First-principles data

compound  symmetry  case  method  result
ZrWC  P3m1  -  DFT-PBE  near-Fermi-level density of states (DOS, window half-width ≈ 0.2 eV) 0.521 states/eV per atom; ⟨v_F⟩ 2.065 10⁵ m/s
ScGaPAs  R3m, rhombohedral  same cell size and shape as InGaPAs  DFT (LDA)  bulk modulus B_0 73 GPa